Computed values

| crystal | space group | case | functional | remark | result |
|---|---|---|---|---|---|
| Ca2PdPt3Sb4 | P-4m2 | - | DFT (r2SCAN) | - | volume per atom 22.7 A^3/atom |
| barium scandium titanium oxide (Ba₅ScTi₄O₁₅) | Cm | - | DFT (r2SCAN) | - | saturation magnetization 0.034 T; P(EF) -69 % |
| intermetallic TiMnPt₂Ga₂ | P-3m1 | - | DFT (r2SCAN) | - | hyperbolic spectral bandwidth Δ(ħω) 0.00 eV; average interband dielectric loss factor ε″ over the 800–2500 nm band 33 |
| C₁₆H₁₅NO₃S₂ | P-1 | - | r²SCAN+rVV10 | - | effective electron mass at 10° to the [110] direction 2.8 m₀; effective electron mass at 19° to the [101] direction 9.9 m₀; effective electron mass at 15° to the [011] direction 31 m₀ |
| cesium dysprosium cadmium selenide (CsDyCdSe₃) | Cmcm | - | r²SCAN+rVV10 and r²SCAN | - | αh 2.45; binding energy E_pol of a hole polaron 50 meV; m* (hole polaron) 1.2 m₀; effective longitudinal optical phonon frequency 20 meV |
| YbAlAsO | Pmc2₁ | - | r²SCAN shifted to the HSE06 gap | - | theoretical onset–gap separation (E_onset − E_gap) 0.12 eV; direct absorption onset at α = 10 μm⁻¹ 1.51 eV; coefficient of direct absorption for 589 nm light 28 per μm; ideal solar cell efficiency η (thickness L = 0.5 μm, direct absorption) 29.3 % |
| cesium tantalum niobium nitride (Cs₄TaNb₃N₈) | P-4 | - | hybrid DFT (HSE06) | - | theoretical band-gap energy 2.64 eV |
| CoPt2Cu | Pmmm | - | OFR2 | - | density of electronic states g(E) within roughly 0.2 eV on either side of the Fermi level 0.701 states/eV per atom; average band velocity magnitude at EF 4.308 10⁵ m/s; DOS spin polarization near EF -43.38 %; maximum local spin moment 2.022 μB |
| thallium actinium scandium sulfide (Tl₄Ac₃ScS₈) | R-3m | - | r²SCAN+rVV10 | - | principal EFG component Vzz at the Sc site 0.31 ×10²¹ V/m²; EFG asymmetry (Sc) 0.00; Sc quadrupolar coupling constant CQ (absolute value) 1.66 MHz; frequency of the uppermost Sc NQR line 0.355 MHz; principal EFG component Vzz at the Ac site 19.6 ×10²¹ V/m²; EFG asymmetry (Ac) 0.43 |
| NiPdSi2 | P21/m | - | DFT (r2SCAN) | - | stiffness matrix element C44 78.3 GPa; stiffness matrix element C55 119 GPa; stiffness matrix element C66 102 GPa; stiffness matrix element C15 -4.4 GPa; stiffness matrix element C25 -3.7 GPa; stiffness matrix element C35 -2.3 GPa |
| half-Heusler TiNiSb | - | - | DFT-LDA | - | theoretical band-gap energy 0.00 eV |
| Ga₄NP₂As | Cm | -1.2% equibiaxial strain in (001) | DFT (PBEsol) | - | lowest Γ-point phonon frequency excluding acoustic modes (imaginary reported as negative) 67.13 cm-1 |
| Sr2RuSbO6 | P21/c | - | DFT (r2SCAN) | - | number of 2p electrons per oxygen atom in filled states 5.1; VBM-referenced center of mass of the occupied O 2p partial DOS -4.21 eV |
| lutetium gold oxide (Lu₃AuO₆) | P-1 | - | DFT (r2SCAN) | - | n-type DOS effective mass 2.3 m₀; effective density of states for electrons at room temperature 9e+19 cm⁻³; energy offset of the second conduction band from the first 3.24 eV; effective mass (holes) 2.0 m₀; hole DOS mass mdh 5.9 m₀; VB effective density of states at room temperature 3.6e+20 cm⁻³ |
| C₁₂H₁₀MnN₄O₁₀ | C2/c | - | r²SCAN+rVV10 | - | mean phonon frequency ⟨ω⟩ for Mn atoms 186 cm-1; mean phonon frequency ⟨ω⟩ for C atoms 918 cm-1; mean phonon frequency ⟨ω⟩ for O atoms 487 cm-1; mean phonon frequency ⟨ω⟩ for N atoms 726 cm-1; mean phonon frequency ⟨ω⟩ for H atoms 1596 cm-1 |
| Pm-3m ScPd3(110) on R3m BaTiO3(11-20) | - | - | r²SCAN+rVV10 with HSE06 band edges | this method failed a lab check: a barrier's change between two metals on one substrate | n-type SBH 0.25 eV; p-type SBH 3.42 eV |